Calculated properties

Q: What does DFT-r2SCAN give for the (10-11) face of hexagonal Sc5Si3 (scandium silicide) (P63/mcm, No. 193) (top layer a half layer of Sc, then Si, Sc, ScSi, Sc, Si and 2 Sc)?
A: The work function Φ is 3.22 eV.

Q: What does DFT-r2SCAN give for the (10-10) face of hexagonal Y-Pt compound Y5Pt3 (P63/mcm, No. 193) (top layer Y, then Y and Pt)?
A: The work function Φ is 3.35 eV.

Q: What does DFT-r2SCAN give for the (10-11) surface of LaCr6S8 (R-3) (ending in half a plane of La over S)?
A: The work function Φ is 3.53 eV.

Task: estimate the DFT-r2SCAN result for the (001) face of tetragonal W-Mo compound WMo (P4/nmm, No. 129) (top layer WMo, then 2 W).
Answer: work function Φ 3.94 eV

Q: What does DFT-r2SCAN give for the (101) face of tetragonal Ba3Sc2O7 (barium scandium oxide) (I4/mmm, No. 139) (top layer O, then Ba and O)?
A: The work function Φ is 4.72 eV.

Q: What does DFT-r2SCAN give for the (201) surface of Pd5Al3 (Pbam)?
A: The work function Φ is 4.80 eV.

Q: What does DFT-r2SCAN give for the (110) face of Th3P4-type Nd3S4 (top layer S, then Nd)?
A: The work function Φ is 3.05 eV.

Task: estimate the DFT-r2SCAN result for the (10-1) surface of CrTa11N12 (C2).
Answer: work function Φ 4.54 eV

Q: What does DFT-r2SCAN give for the (10-11) face of rhombohedral K3Mn2O8 (potassium manganese oxide) (R-3m, No. 166) (top layer K, then O)?
A: The work function Φ is 4.68 eV.

Q: What does DFT-r2SCAN give for the (130) surface of Fe2NiB (I-4)?
A: The work function Φ is 4.28 eV.

Q: What does r²SCAN+rVV10 give for the (100) face of monoclinic La4PtSTe2 (P2/m, No. 10) (top layer La, then PtTe)?
A: The work function Φ is 2.50 eV.

Q: What does DFT-PBEsol give for the (100) face of tetragonal CaNiAgGe (calcium nickel silver germanide) (P4/nmm, No. 129) (9.8 Å thick film)?
A: The work function Φ is 3.42 eV.